When ordered MnS0.5Te0.5 in Pmc21, #26 is calculated with MACE-MPA-0 (machine-learned potential), the lowest optical phonon at the zone centre (negative if imaginary) is 40.72 cm⁻¹.
When MgCd2CoO4 in R3m, #160 is calculated with PET-OMat-S (machine-learned potential) (remark: not the ground state), the lowest optical phonon at the zone centre (negative if imaginary) is 36.08 cm⁻¹.
When YCuOS in P4/nmm, #129 is calculated with DFT-PBEsol, the lowest optical phonon at the zone centre (negative if imaginary) is 59.39 cm⁻¹, the mean electronic relative permittivity is 7.461, the mean lattice thermal conductivity at 300 K is 3.360 W/(m K), the lattice thermal conductivity across the c axis at 300 K is 4.443 W/(m K), the lattice thermal conductivity along the c axis at 300 K is 1.193 W/(m K) and the mean lattice thermal conductivity at 300 K with a single isotope of each element is 3.372 W/(m K).
When hcp Au in P63/mmc (+0.5% uniaxial strain along [11-20]) is calculated with DFT (LDA), the lowest optical phonon at the zone centre (negative if imaginary) is 30.24 cm⁻¹.
When FrKBr2 in R-3m (on the lattice of FrKI2) is calculated with PET-MAD-S 1.6+D3(BJ) (machine-learned potential), the lowest optical phonon at the zone centre (negative if imaginary) is 15.37 cm⁻¹.
We ran HSE06+D3(BJ) on C3H3N3S3 in P-1, #2 (at 1 gigapascals) and found that its lowest optical phonon at the zone centre (negative if imaginary) is 22.28 cm⁻¹.
We ran DFT-PBEsol on ordered InTe0.5S0.5 in Pmn21, #31 (under uniaxial strain of +2% in the [001] direction) (remark: doubtful: it relaxed to a cell whose proportions differ from the given one's by over 8%) and found that its lowest optical phonon at the zone centre (negative if imaginary) is 33.16 cm⁻¹, its mean electronic relative permittivity is 15.87 and its long-wavelength refractive index (mean over directions) is 3.984.
We ran DFT-r2SCAN on ordered Mg0.4Cd0.4Hg0.2Te in Imm2, #44 ((100) in-plane biaxial strain of +0.8%) and found that its lowest optical phonon at the zone centre (negative if imaginary) is 23.47 cm⁻¹, its mean electronic relative permittivity is 6.979 and its long-wavelength refractive index (mean over directions) is 2.642.
When In2AlAsSb2 in P3m1, #156 is calculated with DFT-r2SCAN, the lowest optical phonon at the zone centre (negative if imaginary) is 34.45 cm⁻¹, the mean lattice thermal conductivity at 300 K is 12.97 W/(m K), the lattice thermal conductivity across the c axis at 300 K is 14.24 W/(m K), the lattice thermal conductivity along the c axis at 300 K is 10.43 W/(m K) and the mean lattice thermal conductivity at 300 K with a single isotope of each element is 13.05 W/(m K).
We ran PET-OMat-S (machine-learned potential) on L12 MnPt3 in Pm-3m (+0.8% biaxial strain in the (110) plane) and found that its lowest optical phonon at the zone centre (negative if imaginary) is 108.7 cm⁻¹.
We ran DFT-PBEsol on MnRuAl in P4/nmm, #129 (in the MnFeAl lattice) and found that its lowest optical phonon at the zone centre (negative if imaginary) is 167.4 cm⁻¹.
When CaAuBi in P63mc, #186 (in the CaAuSb lattice) is calculated with SevenNet-l3i5 (machine-learned potential), the lowest optical phonon at the zone centre (negative if imaginary) is 45.33 cm⁻¹.
We ran DFT-r2SCAN on Hf3NbBi2P2 in P3m1, #156 (in the Hf3ZrBi2P2 lattice) and found that its lowest optical phonon at the zone centre (negative if imaginary) is 66.27 cm⁻¹.
When Rb2YScS4 in P-3m1, #164 is calculated with DFT-r2SCAN, the lowest optical phonon at the zone centre (negative if imaginary) is 51.74 cm⁻¹, the mean lattice thermal conductivity at 300 K is 3.817 W/(m K), the lattice thermal conductivity across the c axis at 300 K is 4.494 W/(m K), the lattice thermal conductivity along the c axis at 300 K is 2.464 W/(m K) and the mean lattice thermal conductivity at 300 K with a single isotope of each element is 3.845 W/(m K).
When Ga2Al4N5P in P3m1 (+1.5% biaxial strain in the (11-20) plane) is calculated with DFT-r2SCAN, the lowest optical phonon at the zone centre (negative if imaginary) is 75.06 cm⁻¹.
When B2PAs in P-4m2, #115 (at 12 gigapascals) is calculated with DFT-PBEsol, the lowest optical phonon at the zone centre (negative if imaginary) is 241.1 cm⁻¹.
When Al7P3AsSb3 in R3m, #160 is calculated with DFT-r2SCAN, the lowest optical phonon at the zone centre (negative if imaginary) is 37.01 cm⁻¹, the mean lattice thermal conductivity at 300 K is 25.82 W/(m K), the lattice thermal conductivity across the c axis at 300 K is 32.18 W/(m K), the lattice thermal conductivity along the c axis at 300 K is 13.10 W/(m K) and the mean lattice thermal conductivity at 300 K with a single isotope of each element is 26.12 W/(m K).
When Ca4GeSe5 in I4, #79 is calculated with DFT-HSE06, the lowest optical phonon at the zone centre (negative if imaginary) is 54.92 cm⁻¹.
When monoclinic Cu2SiS3 (under uniaxial strain of +1.2% in the [001] direction) is calculated with DFT-PBEsol, the lowest optical phonon at the zone centre (negative if imaginary) is 70.29 cm⁻¹.
When Mg2ZnHg3O6 in C2/m, #12 is calculated with DFT-PBEsol, the lowest optical phonon at the zone centre (negative if imaginary) is 78.51 cm⁻¹.
We ran DFT-PBEsol on rock-salt BaO (under uniaxial strain of +2.4% in the [001] direction) and found that its lowest optical phonon at the zone centre (negative if imaginary) is -81.75 cm⁻¹.
We ran DFT-r2SCAN on ordered Zr2Si0.5Ge0.5 in Imma, #74 and found that its lowest optical phonon at the zone centre (negative if imaginary) is 82.06 cm⁻¹.
We ran MACE-MPA-0 (machine-learned potential) on B2AsSb in R3m, #160 (in the B2PSb lattice) and found that its lowest optical phonon at the zone centre (negative if imaginary) is 69.84 cm⁻¹.
We ran rVV10 on 2H-SnS2 in P-3m1, #164 (+1.6% biaxial (10-10) strain at constant perpendicular cell length) and found that its lowest optical phonon at the zone centre (negative if imaginary) is 172.7 cm⁻¹.
When ordered MgS0.25Se0.75 in R3m, #160 is calculated with DFT-PBEsol, the lowest optical phonon at the zone centre (negative if imaginary) is 40.31 cm⁻¹, the mean lattice thermal conductivity at 300 K is 12.08 W/(m K), the lattice thermal conductivity across the c axis at 300 K is 13.71 W/(m K) and the mean lattice thermal conductivity at 300 K with a single isotope of each element is 12.72 W/(m K).
We ran PET-MAD-S 1.6 (machine-learned potential) on Al3P2N in P-4m2, #115 and found that its lowest optical phonon at the zone centre (negative if imaginary) is 104.7 cm⁻¹, its mean lattice thermal conductivity at 300 K is 33.66 W/(m K), its lattice thermal conductivity across the c axis at 300 K is 38.25 W/(m K), its lattice thermal conductivity along the c axis at 300 K is 24.50 W/(m K) and its mean lattice thermal conductivity at 300 K with a single isotope of each element is 33.67 W/(m K).
When ordered Ag2TiSTe1.5Se0.5 in P1, #1 is calculated with DFT-PBEsol, the lowest optical phonon at the zone centre (negative if imaginary) is 34.16 cm⁻¹.
We ran PET-OMat-S (machine-learned potential) on MgYNi2Si2 in P-3m1, #164 and found that its lowest optical phonon at the zone centre (negative if imaginary) is 115.3 cm⁻¹.
When Y2Cu4Sb5 in I4/mmm is calculated with DFT-PBEsol, the lowest optical phonon at the zone centre (negative if imaginary) is -41.25 cm⁻¹.
We ran DFT-r2SCAN on ordered Ba0.25Sr0.5Ca0.25Se in P2/m, #10 (under uniaxial strain of -2% in the [100] direction) and found that its lowest optical phonon at the zone centre (negative if imaginary) is 63.97 cm⁻¹.
We ran r²SCAN+D3(BJ) on CuC2N3 in Cmcm, #63 and found that its lowest optical phonon at the zone centre (negative if imaginary) is 14.40 cm⁻¹.
When ordered Ba0.5Sr0.5AgP in P-3m1, #164 ((0001) in-plane biaxial strain of -3.6%) is calculated with DFT-r2SCAN, the lowest optical phonon at the zone centre (negative if imaginary) is 78.47 cm⁻¹.